Calculations on Ni8RuSe8 (Fm-3m) with DFT (r2SCAN) yield a B_0 of 115 GPa.

Calculations on Ba1 Ga2 Ge1 S6 (P1, #1) with DFT (r2SCAN) yield a B_0 of 35 GPa.

With DFT-PBEsol, we obtain for Mg2CdZn2Se5 (I-4m2) a B_0 of 55 GPa.

With DFT-PBEsol, we obtain for Mo2 Rh1 Ta3 (P4/mmm, #123) a B_0 of 247 GPa.